Computed values

MACE-MPA-0 (machine-learned potential) predicts that ordered Hf0.5Zr0.5O2 [Pc] has a unit-cell volume (12 atoms) of 138.5 Å³ and a volume per atom of 11.54 Å³. HSE06 hybrid DFT predicts that Cd2 Cl5 I1 [C2] has a cell volume of 645.2 Å³ and a number of formula units Z of 2. DFT (PBEsol) predicts that Al1 N2 Y1 [C2/m] has a cell volume (16 atoms) of 185.8 Å³ and a volume per atom of 11.61 Å³. SevenNet-l3i5 (machine-learned potential) predicts that Fe2Co4AlSi [P4/nmm] has a unit-cell volume (16 atoms) of 181.9 Å³. r2SCAN meta-GGA gives Ba3 O10 Ru2 [P3] a volume of the unit cell of 822.6 Å³ and a number of formula units Z of 3. r2SCAN+rVV10 gives Hf3 Ir1 Zr2 [R-3m] a cell volume V (hexagonal axes, Z = 3) of 378.7 Å³ and a volume per atom of 21.04 Å³. optB88-vdW gives BaTiSi3O9 [P-6c2] a unit cell volume of 380.0 Å³, a number of formula units Z of 2 and a volume per atom of 13.57 Å³. HSEsol gives RbH2PO4 (rubidium dihydrogen orthophosphate) [I-42d] a cell volume (32 atoms) of 410.2 Å³. PET-OMat-S (machine-learned potential) predicts that rock-salt YN [Fm-3m] has a unit cell volume of 117.9 Å³, a number of formula units Z of 4 and a volume per atom of 14.74 Å³. DFT (PBE) predicts that zabuyelite (Li2CO3) [C2/c] has a unit cell volume of 242.3 Å³ and a number of formula units Z of 4. DFT (PBEsol) predicts that Al1 C3 Cr2 Hf2 [P6_3/mmc] has a volume of the conventional unit cell (16 atoms) of 192.0 Å³. DFT (PBEsol) gives In1 Lu1 N3 Sc1 [I4mm] a conventional cell volume of 148.3 Å³, a number of formula units Z of 2 and a volume per atom of 12.36 Å³. r2SCAN meta-GGA predicts that N2 Nb3 [P6_3/mcm] has a unit cell volume (Z = 4) of 249.4 Å³ and a volume per atom of 12.47 Å³. DFT (PBEsol) predicts that BaRu2Ga5 [Immm] has a unit cell volume of 307.5 Å³ and a number of atoms in the cell of 16. PET-OMAD-S (machine-learned potential) gives K6ZnCdH10 [I-42m] a volume of the conventional unit cell of 631.4 Å³, a number of formula units Z of 2 and a volume per atom of 17.54 Å³. PET-OMat-S (machine-learned potential) predicts that inverse Heusler Mn2CoGa [F-43m] has a unit cell volume (16 atoms) of 191.8 Å³. vdW-DF-cx predicts that Mo3 Se8 Ti1 [P-6m2] has a unit-cell volume of 243.5 Å³, a number of formula units Z of 1 and a volume per atom of 20.30 Å³. r2SCAN+rVV10 predicts that KMo3Te3 [P63/m] has a cell volume of 369.3 Å³ and a number of atoms in the cell of 14. SevenNet-l3i5 (machine-learned potential) gives Al4 Nb1 Ni2 Ti1 [Pmm2] a conventional cell volume of 115.1 Å³ and a number of atoms in the cell of 8. DFT (PBEsol) predicts that Ni3 Pd1 Pt4 [I4/mmm] has a unit-cell volume (Z = 2) of 213.7 Å³ and a volume per atom of 13.36 Å³. rev-vdW-DF2 gives S3 Se2 Sn3 Te1 [P3m1] a conventional cell volume (9 atoms) of 229.4 Å³. r2SCAN meta-GGA gives Cr5Se6 [P-31c] a volume of the conventional unit cell of 436.0 Å³ and a number of atoms in the cell of 22. DFT-LDA gives Ba1 Ca5 Hf1 O8 [Immm] a cell volume V (Z = 2) of 445.1 Å³ and a volume per atom of 14.84 Å³. PET-OMAD-S (machine-learned potential) predicts that Ag1 In2 Sn2 [I4/mmm] has a volume of the unit cell of 238.4 Å³ and a number of formula units Z of 2. r2SCAN meta-GGA gives AuSbTe [C2/m] a unit cell volume of 339.2 Å³ and a number of formula units Z of 4. PET-OMAD-S (machine-learned potential) predicts that Cu1 Pt1 [Pm-3m] has a volume of the conventional unit cell (Z = 1) of 26.33 Å³. r2SCAN meta-GGA predicts that Sr2SnPbO6 [P4/mmm] has a unit cell volume of 142.5 Å³, a number of atoms in the cell of 10 and a volume per atom of 14.25 Å³. DFT (PBEsol) predicts that AlSb [F-43m] has a unit-cell volume of 233.2 Å³ and a number of formula units Z of 4. DFT-LDA gives Cs2 H6 Si1 [Fm-3m] a unit cell volume (36 atoms) of 546.8 Å³. MS-PBEl gives Nb1 Sn2 Ta2 [P4/mbm] a unit cell volume of 194.8 Å³, a number of atoms in the cell of 10 and a volume per atom of 19.48 Å³. PET-OMat-S (machine-learned potential) predicts that Ta7Fe6 [R-3m] has a cell volume V (hexagonal axes) of 568.8 Å³ and a number of atoms in the cell of 39. MACE-MPA-0 (machine-learned potential) gives FeSi-type chromium monosilicide a volume of the conventional unit cell (8 atoms) of 100.3 Å³.